Computed values

formula	space group	functional	remark	total magnetic moment [μB/formula unit]
Ti3MnO8	Cm	PBEsol	another spin order may be lower	3.0
Fe$_{3}$TiO$_{6}$	P1	r2SCAN+U	-	9.0